{"compound": "boron phosphide (BP)", "space_group": "R-3m, #166", "method": "PBE+D3(BJ)", "unit-cell volume (hexagonal axes, Z = 6) [Å³]": 138.0}
{"compound": "Pt3Cs2Se4", "space_group": "Fmmm, #69", "method": "r²SCAN", "unit-cell volume [Å³]": 1078, "number of formula units Z": 4}
{"compound": "Cu3Au4Zn", "space_group": "I4/mmm", "method": "r²SCAN", "unit-cell volume (Z = 2) [Å³]": 236.5}
{"compound": "Cd2Mg5S7", "space_group": "R3m", "method": "r²SCAN", "unit-cell volume (hexagonal axes) [Å³]": 982.1, "number of formula units Z": 3}
{"compound": "PtLaCaSi", "space_group": "Pm, #6", "method": "PET-OMAD-S (machine-learned potential)", "unit-cell volume [Å³]": 194.2, "number of atoms in the cell": 8}
{"compound": "TaZnLaSrO6", "space_group": "P2_1, #4", "method": "HSEsol", "unit-cell volume (Z = 2) [Å³]": 250.0}
{"compound": "NiAs-type magnesium polonide", "method": "r²SCAN", "unit-cell volume (Z = 2) [Å³]": 115.8}
{"compound": "hexagonal holmium manganite", "space_group": "P6_3cm, #185", "method": "PBE+D3", "unit-cell volume [Å³]": 366.3, "number of formula units Z": 6}
{"compound": "InWHf2", "space_group": "P4/mmm, #123", "method": "HSE", "unit-cell volume [Å³]": 80.24, "number of formula units Z": 1}
{"compound": "Li3Ni2RuO6", "space_group": "C2/m", "method": "r2SCAN+U", "unit-cell volume (24 atoms) [Å³]": 216.7, "volume per atom [Å³]": 9.030}
{"compound": "V5SiC2", "space_group": "Cmcm, #63", "method": "r²SCAN", "unit-cell volume [Å³]": 358.1, "number of atoms in the cell": 32}
{"compound": "La3RuGa", "space_group": "Fmmm", "method": "r²SCAN", "unit-cell volume [Å³]": 1056, "number of atoms in the cell": 40, "volume per atom [Å³]": 26.41}
{"compound": "SiSb2O7", "space_group": "P6_3/m, #176", "method": "GGA-PBEsol", "unit-cell volume [Å³]": 299.7, "number of atoms in the cell": 20}
{"compound": "Ti4CN2", "space_group": "I-4m2, #119", "method": "GGA-PBEsol", "unit-cell volume (14 atoms) [Å³]": 150.9}
{"compound": "VAs", "space_group": "P63/mmc", "method": "GGA-PBEsol", "unit-cell volume [Å³]": 58.42, "number of atoms in the cell": 4}
{"compound": "Rh2ScSb", "space_group": "I4/mmm, #139", "method": "r²SCAN", "unit-cell volume [Å³]": 131.5, "number of atoms in the cell": 8}